DFT results

## Ga$_3$CuNi$_2$ in #164
hybrid DFT (HSE06) results
bulk modulus K: 150 GPa

## Mo$_3$VN$_4$ in #164
DFT (LDA) results
average volume per atom: 9.3 A^3/atom

## ZnAu$_6$Cu$_2$ in #136
DFT (r2SCAN) results
ρλ product along the least favorable axis: 11.4 ×10⁻¹⁶ Ω m²

## Fe$_6$ScGe$_4$ in #166
DFT (r2SCAN) results
Sc 3d partial density of states at the Fermi level per eV per Sc atom: 0.44
Fe 3d partial density of states at the Fermi level per eV per Fe atom: 0.29
Ge 4s partial density of states at the Fermi level per eV per Ge atom: 0.018
Ge 4p partial density of states at the Fermi level per eV per Ge atom: 0.12

## Ti2In5, (100) film, about 10 Å thick, with Zn for the outermost In
DFT (PBEsol) results
average nearest-neighbor distance: 2.826 angstrom
vertical distance between the top and bottom atoms: 8.653 angstrom
substituent–host NN distance in the slab: 2.686 angstrom

## InPd$_2$Y$_5$ in #140
DFT (r2SCAN) results
average volume per atom: 26.1 A^3/atom

## CdRbSbS$_3$ in #11, Mössbauer hyperfine parameters of 121Sb
r2SCAN+rVV10 results
isomer shift at Sb nuclei (InSb standard): -6.66 mm/s
Sb quadrupole coupling constant: 10.48 mm/s
main component V$_{zz}$ of the EFG tensor at Sb: -23.9 ×10²¹ V/m²
asymmetry parameter η of the Sb EFG tensor: 0.05

## Ca2Bi2Se5 in P-3m1, Se vacancy, site 2d at 1/3 2/3 0.41
DD-RSH-CAM results
remark: further charges may be stable
(2+/0) defect level above the top of the valence band: 0.96 eV
(2+/0) defect level below the bottom of the conduction band: 0.57 eV
(0/2-) defect level above the top of the valence band: 1.48 eV
(0/2-) defect level below the bottom of the conduction band: 0.05 eV

## La-4310 (La$_4$Ni$_3$O$_{10}$) in #64
DFT (r2SCAN) results
density ρ: 7.15 g/cm³
energy relative to the most stable decomposition products: -2 meV atom⁻¹
cohesive energy of the solid: 6.11 eV atom⁻¹
DOS(E$_F$): 0.11 per eV per atom
measured: La4Ni3O10 (Fmmm): density = 7.16 g/cm³ (powder, 298 K, from literature cell parameters, X-ray density)

## AuHf$_2$C in #160, on the lattice of Nb2AuC
optPBE-vdW results
DOS near E$_F$ (about ±0.2 eV): 0.826 states/eV per atom
mean Fermi velocity ⟨v$_F$⟩: 3.116 10⁵ m/s

## AuGe$_2$ in #58
DFT (r2SCAN) results
shear modulus of elasticity: 24.2 GPa
modulus of elasticity: 66.3 GPa
lateral contraction ratio ν: 0.37
density ρ: 9.53 g/cm³
modulus of hydrostatic compression: 72.3 GPa
universal anisotropy: 30

## MgYAu2Cd2 in P-3m1, +1% biaxial strain in the (0001) plane
DFT (r2SCAN) results
remark: without LO-TO splitting
maximum zone-center phonon frequency (no LO-TO splitting): 232 cm^-1

## Rh$_3$Co$_3$Ta$_2$ in #47
DFT (r2SCAN) results
ρλ product along the least favorable axis: 20.9 ×10⁻¹⁶ Ω m²
spin polarization of the current: -29 %

## HfN on Si(110)
DFT (r2SCAN) results
interfacial energy: 1.31 J/m²

## NiRbAsF$_6$ in #143
r2SCAN+U results
average Bader charge of Rb: 0.93 e
average Bader charge of Ni: 1.48 e
average Bader charge of As: 2.05 e
average Bader charge of F: -0.74 e

## Mg2CdSeS2 in Cmc21, interstitial Ga
r2SCAN+rVV10, against HSE06's band edges results
donor ionization energy ΔE$_D$ from the conduction band edge: 0.36 eV
acceptor level above the VBM: 3.08 eV
depth ΔE of the deepest defect level from the closer of E$_c$ and E$_v$: 0.93 eV